## RbBS2O8 (space group P4/ncc)
r²SCAN results
volume: 13 A^3/atom

## InB3Sb2As2 (space group Amm2), -4.5% (001) biaxial strain
r²SCAN results
volume: 18 A^3/atom

## Hf2IrGe2 (space group C2/m)
r²SCAN results
volume: 18 A^3/atom

## MoPt2Se5Te (space group Cm), -0.75% uniaxial deformation along [010]
rev-vdW-DF2 results
volume: 23 A^3/atom

## Ru2Co3Si10 (space group R-3m), 5 GPa
AM05 results
volume: 13 A^3/atom

## MoWCr2Ni2 (space group Imm2), superlattice, 1/1 stacking
r²SCAN results
volume: 12 A^3/atom

## MgTaIr2 (space group P4/mmm)
PBEsol+SOC results
volume: 15 A^3/atom

## UAg2 (space group Cmcm)
GGA-PBEsol results
volume: 21 A^3/atom